DFT results

Q: What does r2SCAN give for Ti3Ru4In in R-3m?
A: The interband part of Im ε(ω) at a photon energy of 3 eV is 31 and the interband part of Im ε(ω) at a photon energy of 5 eV is 11.